## Cs$_4$TlBr$_5$ [C2/m, #12]
r2SCAN+rVV10 results
unit cell volume: 1481 Å³
number of atoms in the cell: 40
volume per atom: 37.02 Å³

## Sr$_2$Au$_3$ [Cmcm, #63]
DFT-r2SCAN results
unit cell volume (Z = 4): 547.4 Å³

## ScSn$_2$NbO$_6$ [R3m, #160]
r2SCAN+rVV10 results
unit cell volume (hexagonal axes): 410.7 Å³
number of atoms in the cell: 30

## CsRbH2Cl4 [I422]
DFT-r2SCAN results
unit cell volume: 455.5 Å³
number of atoms in the cell: 16
volume per atom: 28.47 Å³

## MnPtCo$_6$ [P4/mmm, #123]
PET-OMat-S (machine-learned potential) results
remark: not the ground state
unit cell volume: 94.04 Å³
number of formula units Z: 1

## HfSb$_2$ [Pnma, #62]
OFR2 results
unit cell volume (12 atoms): 279.9 Å³

## Al$_2$O$_3$ [Pbcn, #60]
DFT-r2SCAN results
unit cell volume: 166.4 Å³
number of atoms in the cell: 20

## LaMg$_6$Ag$_2$ [P4/mmm, #123]
DFT-r2SCAN results
unit cell volume: 210.5 Å³
number of formula units Z: 1

## Cu$_2$ZnGeTe$_4$ [I$\bar{4}$2m, #121]
WC results
unit cell volume (16 atoms): 431.4 Å³

## CoH [Fm-3m]
PET-OMat-S (machine-learned potential) results
unit cell volume (Z = 4): 50.54 Å³

## rhombohedral AlF$_3$
vdW-DF results
unit cell volume (hexagonal axes, 24 atoms): 277.0 Å³

## MgRu(SO$_4$)$_2$ [C2/m, #12]
DFT-HSE06 results
unit cell volume: 269.0 Å³
number of formula units Z: 2
volume per atom: 11.21 Å³

## C4H3F2N [Pbca]
vdW-DF3-opt1 results
unit cell volume: 777.9 Å³
number of atoms in the cell: 80
volume per atom: 9.724 Å³

## Zr$_4$Ta [P$\bar{1}$, #2]
DFT-HSE06 results
remark: doubtful: it relaxed to a cell whose proportions differ from the given one's by over 8%
unit cell volume (5 atoms): 111.0 Å³

## Bi$_2$Te$_3$ [R$\bar{3}$m, #166]
PBE+D3 results
unit cell volume (hexagonal axes): 517.6 Å³
number of formula units Z: 3

## Mn$_2$ZnAl [P4/mmm, #123]
DFT-r2SCAN results
unit cell volume: 55.40 Å³
number of atoms in the cell: 4
volume per atom: 13.85 Å³

## hcp Dy
rVV10 results
unit cell volume (2 atoms): 63.64 Å³

## ZrTiGe [P4/nmm, #129]
PET-OMAD-S (machine-learned potential) results
unit cell volume (Z = 2): 106.0 Å³

## SnGeS$_3$ [P$\bar{3}$1m, #162]
rev-vdW-DF2 results
unit cell volume: 230.5 Å³
number of formula units Z: 2

## LaCuPt$_4$ [Cmmm, #65]
DFT-r2SCAN results
unit cell volume: 216.4 Å³
number of atoms in the cell: 12
volume per atom: 18.03 Å³

## Y$_3$Mg$_2$Rh$_3$Zn [Amm2, #38]
DFT-r2SCAN results
unit cell volume: 358.7 Å³
number of atoms in the cell: 18
volume per atom: 19.93 Å³

## ordered Mg$_{0.25}$Zn$_{0.75}$Se [P$\bar{4}$3m, #215]
DFT-PBEsol results
unit cell volume (8 atoms): 186.5 Å³

## Sb$_2$Se$_2$S [C2/m, #12]
HSE06+D3(BJ) results
unit cell volume: 243.9 Å³
number of formula units Z: 2

## ordered MgSe$_{0.0625}$S$_{0.9375}$ [I$\bar{4}$3m, #217]
r2SCANh results
unit cell volume: 1460 Å³
number of atoms in the cell: 64
volume per atom: 22.82 Å³